Calculated properties

Bi1 Rh1 Te1 (space group Pca21) was studied in r2SCAN+rVV10, where its unit-cell volume (Z = 4) equals 279.5 Å³.
Within r2SCAN+D4, HgF2 (mercuric fluoride) (space group P-62m) is found to have a cell volume V of 114.4 Å³ and a number of formula units Z of 3.
Within BLYP, Ni2B (space group I4/mcm) is found to have a conventional cell volume of 110.5 Å³ and a number of formula units Z of 4.
millerite (NiS) (space group R3m) was studied in PBEsol, where its cell volume V (hexagonal axes) equals 237.8 Å³ and its number of atoms in the cell equals 18.
Au2 Sn1 (space group I4/mmm) was studied in r²SCAN, where its unit-cell volume (Z = 2) equals 120.7 Å³ and its volume per atom equals 20.11 Å³.
Within PBEsol, Al4 Ba1 Pt4 (space group I4/m) is found to have a conventional cell volume (18 atoms) of 351.4 Å³ and a volume per atom of 19.52 Å³.
Ta5Fe4Co (space group P4/mmm) was studied in PBEsol, where its unit cell volume (Z = 1) equals 139.0 Å³.
Within r²SCAN, Mo6 S8 Sb1 (space group R-3) is found to have a cell volume V (hexagonal axes, 45 atoms) of 831.1 Å³ and a volume per atom of 18.47 Å³.
Within HSE06, Al5 As2 P1 Sb2 (space group Imm2) is found to have a unit cell volume of 495.2 Å³, a number of formula units Z of 2 and a volume per atom of 24.76 Å³.
Within r²SCAN, MgFeB14 (space group Imma) is found to have a unit-cell volume of 494.7 Å³ and a number of atoms in the cell of 64.
CuPt-type In0.5Al0.5P was studied in PBE, where its volume of the conventional unit cell (hexagonal axes) equals 281.7 Å³ and its number of atoms in the cell equals 12.
O6 Sb1 Sn1 V1 (space group P42nm) was studied in r2SCAN+U, where its unit-cell volume equals 204.7 Å³ and its number of atoms in the cell equals 18.
Hf1 Mg1 O5 Si1 (space group Cc) was studied in r²SCAN, where its unit cell volume (Z = 4) equals 389.8 Å³ and its volume per atom equals 12.18 Å³.
Within r²SCAN, C4 Hf1 Zr4 (space group I4/m) is found to have a unit-cell volume of 260.5 Å³ and a number of formula units Z of 2.
Within PBEsol, TbNi2B6 (space group Cmmm) is found to have a unit cell volume (Z = 2) of 160.9 Å³.
Within Stillinger-Weber (force field), zinc-blende cadmium sulphide (space group F-43m) is found to have a cell volume V (Z = 4) of 198.7 Å³.
Within Stillinger-Weber (force field), Hg1 S1 Te3 Zn3 (space group R3m) is found to have a unit cell volume (hexagonal axes) of 650.3 Å³, a number of formula units Z of 3 and a volume per atom of 27.10 Å³.
Within OFR2, WC-type niobium nitride is found to have a unit cell volume of 21.52 Å³ and a number of formula units Z of 1.
V2AlC MAX phase (space group P63/mmc) was studied in LDA, where its volume of the unit cell (8 atoms) equals 91.12 Å³ and its volume per atom equals 11.39 Å³.
Within PBEsol, Mo1 O8 Si1 Y2 (space group I-4) is found to have a cell volume of 274.5 Å³ and a number of atoms in the cell of 24.
Cs2LiAlF6 (space group Fm-3m) was studied in PBE0, where its cell volume V (Z = 4) equals 620.8 Å³.
Within PET-OMAD-S (machine-learned potential), Si2 Sn1 (space group I4/mmm) is found to have a unit-cell volume (Z = 2) of 112.8 Å³.
Ba8 I1 P5 (space group I-4) was studied in r2SCAN+rVV10, where its conventional cell volume (28 atoms) equals 957.0 Å³ and its volume per atom equals 34.18 Å³.
Within PET-MAD-S 1.6 (machine-learned potential), Cu2ZnGeS3Te (space group Cm) is found to have a unit cell volume (16 atoms) of 327.6 Å³.